crystal; symmetry; theory; result
monoclinic As2 Mg1 O6; C2/m; DFT (LDA); volume of the unit cell (Z = 2) 214.8 Å³
trigonal I1 P1 Zn2; P3m1; rSCAN; "volume of the unit cell 104.7 Å³; number of atoms in the cell 4"